{"formula": "CaCuHg2F8", "sg": "No. 2", "xc": "r²SCAN+U", "total magnetic moment [μB per formula unit]": 1.00}